Computed values

crystal, symmetry, method, remark, result
tetragonal Tl2CuNiCl6, P4/mmm, r2SCAN, -, total magnetic moment 0.23 μB/formula unit
Cs2MgCl4, I4/mmm, r2SCAN+rVV10, -, magnetic moment 0.00 μB/formula unit
cubic KRbCo2F6, Fm-3m, rSCAN, -, net magnetic moment 0.00 μB/formula unit
BaTeO2(SO4), P212121, r2SCAN, -, net moment 0.00 μB/formula unit
tetragonal Cr4NbGa3, I4/mmm, PBEsol, another spin order may be lower, total magnetic moment per formula unit 8.34 μB
trigonal BiBO3 (bismuth orthoborate), P32, r2SCAN+rVV10, -, total magnetic moment 0.00 μB per formula unit
Ti4Ag3AuHg8, I4/mmm, PBEsol, another spin order may be lower, net magnetic moment per formula unit 6.07 μB
LaNi2O3(NO2), I-42m, r2SCAN+U, -, net magnetic moment 0.00 μB/formula unit
hexagonal Na2Mo3As3, P-6m2, r2SCAN+rVV10, -, magnetic moment per formula unit 0.00 μB
Nd2Dy4O9, Cm, r2SCAN, 4f moments left out, total magnetic moment 0.00 μB/formula unit
monoclinic KCuMoCl6, C2/c, r2SCAN+U+rVV10, -, net moment per formula unit 0.00 μB
orthorhombic TlPm4Te3, Cmmm, r2SCAN+rVV10, 4f moments left out, magnetic moment 0.00 μB per formula unit
tetragonal Hf2Ir2Co2InSn, P-4m2, PBEsol, another spin order may be lower, magnetic moment 2.96 μB/formula unit
KHoTe2, R-3m, r2SCAN+rVV10, 4f moments left out, total spin moment 0.00 μB/formula unit
tetragonal Sr2Y2CP2, P4mm, r2SCAN, the magnetic order is undecided, total spin moment per formula unit 0.44 μB
rhombohedral NaCoOTe, R3m, PBEsol, another spin order may be lower, total magnetic moment 1.91 μB/formula unit